Task: estimate the HSE06 hybrid DFT result for hexagonal InAu2Sb (P-6m2).
Answer: calculated band gap with SOC 0.00 eV

Task: estimate the HSE06 hybrid DFT result for tetragonal BiZn4Au5 (P4/mmm).
Answer: calculated band gap with SOC 0.00 eV

Task: estimate the HSE06 hybrid DFT result for monoclinic MoVTe2Cl6O3F7 (Pm).
Answer: calculated band gap with SOC 3.98 eV

Task: estimate the r2SCAN meta-GGA result for tetragonal GaHfRu2 (P4/mmm).
Answer: calculated band gap with SOC 0.00 eV

Task: estimate the r2SCAN meta-GGA result for orthorhombic Ir2MnV (Pmm2).
Answer: calculated band gap with SOC 0.00 eV

Task: estimate the r2SCAN+rVV10 result for monoclinic PaCe2Na3Se6 (C2/m).
Answer: calculated band gap with SOC 0.00 eV

Task: estimate the r2SCAN+rVV10 result for Bi2Cu2InO4Te2 (I4/mmm).
Answer: calculated band gap with SOC 0.00 eV

Q: What does r2SCAN meta-GGA give for Sr2Au4Ga3Ge (P-4m2)?
A: The calculated band gap with SOC is 0.00 eV.

Q: What does HSE06 hybrid DFT give for a configurationally random alloy of CdTe0.375Se0.625 (P63mc)?
A: The calculated band gap with SOC is 1.26 eV, the calculated Eg bowing factor is 0.64 eV and the bowing parameter b (with SOC) is 0.72 eV.

Q: What does r2SCAN meta-GGA give for monoclinic Sn2Au4Ca3 (C2/m)?
A: The calculated band gap with SOC is 0.00 eV.

Q: What does HSE06 hybrid DFT give for a random alloy of ZnSn0.5Si0.5As2 (I-42d)?
A: The calculated band gap with SOC is 1.26 eV.

Q: What does HSE06 hybrid DFT give for cubic In3SeS3 (I-43m)?
A: The calculated band gap with SOC is 0.00 eV.